Simulation summary

At the PET-OMAD-S (machine-learned potential) level, MgBeGe2P4 (No. 82) shows a conventional cell volume of 312.5 Å³ and a number of atoms in the cell of 16.

According to MACE-MPA-0 (machine-learned potential), LaPt2P (No. 65) has a conventional cell volume of 313.8 Å³ and a number of atoms in the cell of 16.

According to HSE, HgSn2ZnTe4 (No. 12) has a conventional cell volume (16 atoms) of 457.7 Å³ and a volume per atom of 28.60 Å³.

According to GGA-PBEsol, cubic perovskite BaGeO3 has a conventional cell volume of 59.75 Å³ and a number of formula units Z of 1.

At the rigid-ion Morse (force field) level, α-Li2O shows a conventional cell volume (12 atoms) of 98.82 Å³ and a volume per atom of 8.235 Å³.

At the r²SCAN level, PaIr2BeSi (I4mm) shows a conventional cell volume (10 atoms) of 156.4 Å³.

According to GGA-PBEsol, Mn4Pt4Ni (No. 139) (remark: not the ground state) has a conventional cell volume (Z = 2) of 245.4 Å³.

At the GGA-PBEsol level, KAuO (No. 139) shows a conventional cell volume of 511.1 Å³ and a number of atoms in the cell of 24.

According to GGA-PBEsol, Sn3Ge3Pb4 (R3m) has a conventional cell volume (hexagonal axes) of 1003 Å³ and a number of atoms in the cell of 30.

At the r²SCAN level, LiN3 (No. 166) shows a conventional cell volume (hexagonal axes) of 129.3 Å³ and a number of formula units Z of 3.

According to r²SCAN, NbV5 (No. 65) has a conventional cell volume (12 atoms) of 169.2 Å³.

According to rSCAN, MoMnIrGe (No. 216) (remark: doubtful) has a conventional cell volume of 224.3 Å³ and a number of formula units Z of 4.

According to GGA-PBEsol, BaSrIr2O6 (No. 156) has a conventional cell volume of 142.9 Å³ and a number of formula units Z of 1.

At the r²SCAN+rVV10 level, LiIrAs2O6 (No. 146) shows a conventional cell volume (hexagonal axes, 30 atoms) of 345.7 Å³.

At the HSE level, Ti4CuHg3 (No. 139) shows a conventional cell volume (16 atoms) of 281.7 Å³.

According to r²SCAN, RbBaBi (No. 189) has a conventional cell volume (Z = 3) of 426.2 Å³ and a volume per atom of 47.36 Å³.